At the r2SCAN+U+rVV10 level, N8Ni4O23 in P1 shows a magnetic moment of 0.00 μB/formula unit.
At the DFT-LDA level, AsMn in Pnma shows a magnetic moment of 1.53 μB/formula unit.
At the GGA-PBE level, LaAuAs in P-3m1 shows a magnetic moment of 0.00 μB/formula unit.
At the r²SCAN level, Ba5Nb5O14 in P2/m shows a magnetic moment of 0.40 μB/formula unit.
At the HSE level, Sr3Fe2PbO9 in P-3m1 (remark: another spin order may be lower) shows a magnetic moment of 8.00 μB/formula unit.
According to GGA-PBEsol, CaGaZn in P-6m2 has a magnetic moment of 0.00 μB/formula unit.
At the DFT-LDA level, Al2GeMn3 in Cmmm (remark: other calculations of this phase find no net moment) shows a magnetic moment of 6.79 μB/formula unit.
According to DFT-LDA, Co3Cu3Sn2 in R-3m (remark: another spin order may be lower) has a magnetic moment of 2.69 μB/formula unit.
According to r2SCAN+rVV10, Ce3PuRb3S8 in R-3m has a magnetic moment of 7.00 μB/formula unit.
At the r2SCAN+rVV10 level, In4GeS8 in F-43m shows a magnetic moment of 0.00 μB/formula unit.
According to r²SCAN, Ac6CoIn2 in Immm has a magnetic moment of 0.00 μB/formula unit.
According to rev-vdW-DF2, cubic Laves phase Fe2Lu has a magnetic moment of 2.9 μB/formula unit.
At the r²SCAN level, C32MnN32Ni8Zn7 in P-42m (remark: the magnetic order is undecided) shows a magnetic moment of 5.00 μB/formula unit.
According to GGA-PBEsol, BeIr3MoSi2 in Pnma has a magnetic moment of 0.00 μB/formula unit.
According to r²SCAN, Ca3Mo2O7 in Cmc21 has a magnetic moment of 0.00 μB/formula unit.
At the v2-sregTM level, WTi3O8 in Immm (remark: another spin order may be lower) shows a magnetic moment of 1.75 μB/formula unit.
According to r²SCAN, AgY3 in Pnma has a magnetic moment of 0.00 μB/formula unit.
According to HSE, Mo2Co5Rh in Amm2 (remark: other calculations of this phase find no net moment) has a magnetic moment of 6.44 μB/formula unit.
According to HISS, Au2CoSn in F-43m (remark: another spin order may be lower) has a magnetic moment of 1.93 μB/formula unit.
At the r²SCAN level, Li3Lu3AlSi2 in P-62m shows a magnetic moment of 0.00 μB/formula unit.
At the DFT-LDA level, FeCo3Ge in Cmcm shows a magnetic moment of 6.16 μB/formula unit.
At the GGA-PBEsol level, Pt7Rh9Ta4 in P4/mmm shows a magnetic moment of 0.00 μB/formula unit.
At the r2SCAN+rVV10 level, In2LiNi in Fm-3m shows a magnetic moment of 0.00 μB/formula unit.
According to HSE, Hf11Ge5O32 in P2 has a magnetic moment of 0.00 μB/formula unit.